Simulation summary

[HSE06] Rb2TbTmTe4 (P2/m) (remark: 4f levels left out): calculated band gap = 1.94 eV
[evGW0@PBEsol] Pb5ZnSe6 (C2/m), +3% axial strain along [001] at fixed cross-section: calculated band gap = 0.84 eV